Calculated properties

tetragonal CuGaTe2 in I4/mcm; vdW-DF-cx; unit cell volume 371.0 Å³; number of atoms in the cell 16; volume per atom 23.19 Å³
diamond cubic Si in Fd-3m; revPBE; unit cell volume 165.8 Å³; number of atoms in the cell 8; volume per atom 20.72 Å³
orthorhombic Cu2InBSe4 in Ama2; DFT-r2SCAN; unit cell volume (Z = 4) 661.4 Å³; volume per atom 20.67 Å³
monoclinic CoNiSi4 in C2/m; DFT-PBEsol; unit cell volume (Z = 4) 303.2 Å³; volume per atom 12.63 Å³
colquiriite-type LiCaCrF6; r2SCAN+U; unit cell volume 219.2 Å³; number of formula units Z 2
InAlNSb in Pmc21; DFT-r2SCAN; unit cell volume (8 atoms) 163.1 Å³
Rb2Mg3SiAs4 in C222; DFT-r2SCAN; unit cell volume (20 atoms) 543.1 Å³
zircon-type GdVO4; PBEsol, at 300 K with vibrations, on the crystal relaxed again in that; unit cell volume (Z = 4) 327.4 Å³
monoclinic C13H21NO3 in P21; r2SCAN+rVV10; unit cell volume (Z = 2) 621.7 Å³
tetragonal Mg2PbGeAs4 in I-4; DFT-HSE06; unit cell volume (16 atoms) 429.9 Å³
trigonal InAl2PN2 in P3m1; PET-MAD-S 1.6 (machine-learned potential); unit cell volume 90.06 Å³; number of atoms in the cell 6
monoclinic Mg3Al2SiO8 in Cm; PET-MAD-S 1.6+D3(BJ) (machine-learned potential); unit cell volume (Z = 2) 275.1 Å³
MnCdSeTe in P3m1; revTPSS; unit cell volume (4 atoms) 94.68 Å³
hexagonal TiMoSi2 in P-6m2; DFT-PBEsol; unit cell volume 58.27 Å³; number of atoms in the cell 4; volume per atom 14.57 Å³
CoSi2 in Pnnm; PET-OMat-S (machine-learned potential); unit cell volume (6 atoms) 79.30 Å³
Rh2PdZn3 in P4/mmm; DFT-r2SCAN; unit cell volume (Z = 1) 80.88 Å³; volume per atom 13.48 Å³
trigonal Ru2Rh3Co3 in P3m1; DFT-PBEsol; unit cell volume 100.1 Å³; number of atoms in the cell 8
tetragonal Zn in I4/mmm; DFT-r2SCAN; unit cell volume 29.32 Å³; number of atoms in the cell 2
orthorhombic YScAlN3 in Imm2; PET-OMat-S (machine-learned potential); unit cell volume 141.0 Å³; number of formula units Z 2
monoclinic BiAuSnTe3 in P21/m; r2SCAN+rVV10; unit cell volume 369.4 Å³; number of formula units Z 2
orthorhombic AlSb in Cmcm; PET-OMAD-S (machine-learned potential); unit cell volume (24 atoms) 541.1 Å³
filled skutterudite CeOs4P12; BEEF-vdW; unit cell volume (34 atoms) 535.8 Å³
hexagonal TaC in P63/mmc; DFT-r2SCAN; unit cell volume 179.8 Å³; number of atoms in the cell 16; volume per atom 11.24 Å³
rhombohedral In2Ga2AlAs5 in R3m; DFT-PBE; unit cell volume (hexagonal axes) 779.1 Å³; number of atoms in the cell 30